Calculations on I41/amd YSi2(001) on R-3m B6O(0001) with r²SCAN+rVV10 (remark: this method failed a lab check: work of separation) yield an interface separation energy of 3.02 J m-2.